Calculated properties

* Au1 In1 Zr2 (P4/mmm): r2SCAN meta-GGA 5p orbital population per In atom (occupied states) 2.3, occupied In 5p band center relative to the Fermi level -2.79 eV
* C23H24Cl2CoN5O2P (P1): r2SCAN+rVV10 3p orbital population per Cl atom (occupied states) 5.7, occupied Cl 3p band centre relative to the VBM -2.19 eV